First-principles data

crystal, space group, case, functional, remark, result, experiment
hexagonal Cs3Er2I9, "P63/mmc, hexagonal", -, r²SCAN and r²SCAN+rVV10, -, electronic permittivity 3.58; ionic permittivity 3.97; refractive index 1.89; birefringence 0.009; reflectance below the gap 0.095; electronic polarisability 69.4 Å³ per formula unit, -
trigonal KInW2O8, "P-3m1, trigonal", -, hybrid DFT (HSE06), -, electronic permittivity 2.74; refractive index 1.66; birefringence 0.032; reflectance below the gap 0.061; electronic polarisability 18.7 Å³ per formula unit, -
orthorhombic BaCaMgSbP, "Cmc21, orthorhombic", -, r²SCAN and r²SCAN+rVV10, -, electronic permittivity 8.25; ionic permittivity 7.10; refractive index 2.87; birefringence 0.031; reflectance below the gap 0.234; electronic polarisability 25.4 Å³ per formula unit, -
tetragonal Hf2ON2, "I4/mmm, tetragonal", -, hybrid DFT (HSE06), -, electronic permittivity 4.58; refractive index 2.14; birefringence 0.326; reflectance below the gap 0.132; electronic polarisability 11.2 Å³ per formula unit, -
monoclinic Co2(AsO4)Cl, "P21/m, monoclinic", -, hybrid DFT (HSE06), -, electronic permittivity 3.44; refractive index 1.85; birefringence 0.062; reflectance below the gap 0.090; electronic polarisability 12.1 Å³ per formula unit, -
InAsO3, R3m, -, hybrid DFT (HSE06), -, electronic permittivity 3.38; refractive index 1.84; birefringence 0.048; reflectance below the gap 0.087; electronic polarisability 8.23 Å³ per formula unit, -
NiV2Te2O10, P-1, -, hybrid DFT (HSE06), -, electronic permittivity 5.26; refractive index 2.29; birefringence 0.282; reflectance below the gap 0.154; electronic polarisability 25.0 Å³ per formula unit, -
Ba2CuTeO6, I4/mmm, -, hybrid DFT (HSE06), -, electronic permittivity 4.20; refractive index 2.05; birefringence 0.104; reflectance below the gap 0.119; electronic polarisability 16.8 Å³ per formula unit, -
orthorhombic Ca2AlRhO5, "Cmc21, orthorhombic", -, hybrid DFT (HSE06), -, electronic permittivity 4.21; refractive index 2.05; birefringence 0.266; reflectance below the gap 0.119; electronic polarisability 12.6 Å³ per formula unit, -
SrCN2, Pnnm, -, DFT (r2SCAN), -, electronic permittivity 3.04, -
rock-salt AgCl, -, geometry: r2SCAN, r²SCAN with independent particles and G0W0's gap, -, electronic permittivity 4.12, "electronic permittivity 4 (NaCl type, infrared reflectivity oscillator fit)"
tetragonal MgNiF4, "I41md, tetragonal", -, r²SCAN+U and HSE06, -, electronic permittivity 2.17; ionic permittivity 2.84; refractive index 1.47; birefringence 0.021; reflectance below the gap 0.037; electronic polarisability 4.42 Å³ per formula unit, -
monoclinic Sc2Ti4O9, "Cc, monoclinic", -, r²SCAN+U and HSE06, -, electronic permittivity 4.99; ionic permittivity 12.9; refractive index 2.23; birefringence 0.050; reflectance below the gap 0.146; electronic polarisability 22.8 Å³ per formula unit, -
monoclinic Y2Be2FeSi2O10, "P21/c, monoclinic", -, r²SCAN+U and HSE06, -, electronic permittivity 3.30; ionic permittivity 7.03; refractive index 1.82; birefringence 0.038; reflectance below the gap 0.084; electronic polarisability 18.3 Å³ per formula unit, -
triclinic ordered Hf0.75Zr0.25O2, "P-1, triclinic", -, DFT (r2SCAN), -, "electronic permittivity 4.62; lowest optical vibration at Γ 88 cm⁻¹; highest vibration at Γ, with the longitudinal shift 806 cm⁻¹", -
trigonal Cs3ScSi2O6F2, "P-3m1, trigonal", -, DFT (r2SCAN), -, "electronic permittivity 2.86; lowest optical vibration at Γ 51 cm⁻¹; highest vibration at Γ, with the longitudinal shift 1050 cm⁻¹", -
monoclinic Eu2SiS4, "P21/m, monoclinic", -, r²SCAN and HSE06, has imaginary modes, electronic permittivity 4.96; refractive index 2.23; birefringence 0.046; reflectance below the gap 0.145; electronic polarisability 22.5 Å³ per formula unit; highest polar longitudinal frequency 571 cm-1, -
monoclinic Sr3P3N7, "P2/c, monoclinic", -, DFT (r2SCAN), -, electronic permittivity 4.26; ionic permittivity 8.38; refractive index 2.06; birefringence 0.077; reflectance below the gap 0.121; electronic polarisability 21.9 Å³ per formula unit, -
monoclinic La2NiPtO6, "C2/m, monoclinic", -, hybrid DFT (HSE06), -, electronic permittivity 5.38; refractive index 2.32; birefringence 0.064; reflectance below the gap 0.158; electronic polarisability 17.6 Å³ per formula unit, -
rhombohedral ZnNi2IrO6, "R3, rhombohedral", -, r²SCAN+U and HSE06, -, electronic permittivity 10.3; ionic permittivity 11.8; refractive index 3.21; birefringence 0.270; reflectance below the gap 0.275; electronic polarisability 18.4 Å³ per formula unit, -
monoclinic InSe2, "C2/m, monoclinic", -, r²SCAN and r²SCAN+rVV10, -, electronic permittivity 9.26; ionic permittivity 4.97; refractive index 3.04; birefringence 0.227; reflectance below the gap 0.255; electronic polarisability 13.7 Å³ per formula unit, -
rhombohedral Mn2InCr3Se8, "R-3m, rhombohedral", -, r²SCAN and HSE06, -, electronic permittivity 8.50; ionic permittivity 3.24; refractive index 2.92; birefringence 0.075; reflectance below the gap 0.239; electronic polarisability 53.9 Å³ per formula unit, -
orthorhombic PbCrO(BO3), "Pnma, orthorhombic", -, hybrid DFT (HSE06), -, electronic permittivity 4.37; refractive index 2.09; birefringence 0.152; reflectance below the gap 0.124; electronic polarisability 10.8 Å³ per formula unit, -
tetragonal SrCaTiO4, "I4mm, tetragonal", -, DFT (r2SCAN), -, electronic permittivity 4.60; refractive index 2.14; birefringence 0.035; reflectance below the gap 0.132; electronic polarisability 11.8 Å³ per formula unit; highest polar longitudinal frequency 774 cm-1, -
monoclinic Li2MnP2O7, "P21/c, monoclinic", -, r²SCAN+U and HSE06, -, electronic permittivity 2.59; ionic permittivity 4.39; refractive index 1.61; birefringence 0.015; reflectance below the gap 0.055; electronic polarisability 11.0 Å³ per formula unit, -
orthorhombic BaZnO2, "Pnma, orthorhombic", -, hybrid DFT (HSE06), -, electronic permittivity 3.70; refractive index 1.92; birefringence 0.070; reflectance below the gap 0.100; electronic polarisability 7.38 Å³ per formula unit, -
CaF2-type UN2, -, -, hybrid DFT (HSE06), -, electronic permittivity 14.9; refractive index 3.86; birefringence 0.000; reflectance below the gap 0.346; electronic polarisability 7.16 Å³ per formula unit, -
orthorhombic GeO, "Pmn21, orthorhombic", -, r²SCAN and r²SCAN+rVV10, -, electronic permittivity 6.20; ionic permittivity 5.36; refractive index 2.49; birefringence 0.261; reflectance below the gap 0.182; electronic polarisability 4.64 Å³ per formula unit, GeO (amorphous): refractive index 1.78
tetragonal PuOBr, "P4/nmm, tetragonal", -, r²SCAN and PBEsol+U, -, electronic permittivity 4.93; ionic permittivity 20.0; refractive index 2.22; birefringence 0.247; reflectance below the gap 0.144; electronic polarisability 8.93 Å³ per formula unit, -
cubic Mg3CdS4, "P-43m, cubic", -, hybrid DFT (HSE06), -, electronic permittivity 4.07; refractive index 2.02; birefringence 0.000; reflectance below the gap 0.114; electronic polarisability 22.5 Å³ per formula unit, -
orthorhombic CaYAl3O7, "Cmm2, orthorhombic", -, DFT (r2SCAN), has imaginary modes, electronic permittivity 3.07; ionic permittivity 8.65; refractive index 1.75; birefringence 0.029; reflectance below the gap 0.075; electronic polarisability 14.5 Å³ per formula unit, -
monoclinic Ca2Nb2O7, -, -, DFT (r2SCAN), -, "electronic permittivity 4.47; lowest optical vibration at Γ 60 cm⁻¹; highest vibration at Γ, with the longitudinal shift 889 cm⁻¹; mean frequency of the polar vibrations 127 cm⁻¹", -